Computed values

Hf$_2$Pd$_2$InBi (space group I-42d, tetragonal); DFT (r2SCAN); unit cell volume (Z = 4) 521.8 Å³